Crystal, Space group, System, Functional, Remark, Result, experimental value
InAlO3, #62, at a temperature of 600 K, r2SCAN, -, median free path ℓ of the phonons that carry heat 20 nm; median v_g of heat-carrying phonons 3.6 km s⁻¹; median relaxation time τ of the heat carriers 4.1 ps, -
Fe2TiO4, #15, -, r2SCAN+U, -, hole effective density of states (Nv) at 300 K 5.4e+20 per cm³; E(VB) − E(VB−1) in the spin channel of the valence-band maximum 0.00 eV; energy spacing ΔE between the α- and β-spin valence-band tops 0.12 eV, -
CdGaSbS, #160, electron transport, HSE06 + SOC, -, peak relaxation-time-normalized power factor at 300 K 1.4 ×10¹⁰ W/(m K² s); peak relaxation-time-normalized power factor at 600 K 4.1 ×10¹⁰ W/(m K² s); peak relaxation-time-normalized power factor at 900 K 7.6 ×10¹⁰ W/(m K² s), -
KYGeSe4, P21, -, r2SCAN+rVV10, -, E_hull 0.0 meV per atom; cohesive energy 4.19 eV/atom; volumetric mass density 4.37 g/cm³, -
MgZnSn2As4, #82, -, r2SCAN+rVV10, -, elastic modulus c16 -0.8 GPa, -
RbLi2BiBr3Cl3, #1, -, r2SCAN, -, mean atomic volume 32 Å3/atom, -
Cs6AgI5, C2/m, -, r2SCAN+rVV10, -, E_hull 77 meV per atom; cohesive energy 2.68 eV/atom; volumetric mass density 3.81 g/cm³; DFT+SOC formation energy -1.414 eV/atom, -
zincblende BeO, -, -, HLE16, -, average high-frequency dielectric constant 2.806; zero-frequency electronic refractive index (directional average) 1.675; optical birefringence (extraordinary minus ordinary) 0.000, "BeO (P63mc): electronic permittivity 2.95 (square of refractive index); BeO (bromellite (wurtzite type), P63mc): refractive index 1.719 (at 589 nm); BeO (bromellite, P63mc): size of the birefringence 0.015 (at 589 nm)"
wurtzite BeSe, -, "Cu_Be defect, under the most favorable growth conditions for the defect", r2SCAN with HSE06 band edges, further charges may be stable, formation energy E_f of the defect with charge 0 for a Fermi level at the top of the valence band 0.41 eV; formation energy E_f of the defect with charge -1 for a Fermi level at the top of the valence band 1.76 eV, -
calcium ferrite-type MgAl2O4, Pnma, interstitial O, r2SCAN with HSE06 band edges, further charges may be stable, unpaired electron count at charge +2 0.00; unpaired electron count at charge +1 1; unpaired electron count at charge 0 0.00; unpaired electron count at charge -2 0.00, -
NaAlHfO4, #82, -, PBEsol, -, lowest zone-centre optic mode frequency (negative when imaginary) 123.7 cm⁻¹, -
SrPdAs2, Cmcm, -, r2SCAN, -, reflectance at a wavelength of 450 nm 33 %; reflectance at a wavelength of 550 nm 49 %; reflectance at a wavelength of 633 nm 56 %; reflectance at a wavelength of 650 nm 57 %, -
AgBi3O6, Cmc21, -, r2SCAN, -, mean Bader basin volume V_Bader of Ag 17.2 Å^3; mean Bader basin volume V_Bader of Bi 17.0 Å^3; mean Bader basin volume V_Bader of O 13.5 Å^3, -
NiMo2O6, #60, "double counting: following, bands: r2scan, kelvin: 600", r2SCAN+DMFT at 600 K, -, share of the density of states projected onto magnetic ions at the poorer edge of that gap 74 %, -
K2CaIBr3, #8, uniaxially strained by +1% along [010], PBEsol, -, lowest zone-centre optic mode frequency (negative when imaginary) 40.72 cm⁻¹; average high-frequency dielectric constant 3.152; zero-frequency electronic refractive index (directional average) 1.775, -
AgZnGaTe3, #8, -, r2SCAN+rVV10, -, specific heat at constant volume at 298 K 0.231 J/g·K, -